Compound & Symmetry & Method & Result \\
\hline
ScInAlN$_{3}$ & Cm & PET-OMAD-S (machine-learned potential) & conventional cell volume 316.7 Å³; number of formula units Z 4 \\
PbCdTe$_{2}$ & P$\bar{6}$m2 & r²SCAN+rVV10 & unit cell volume 330.9 Å³; number of formula units Z 2 \\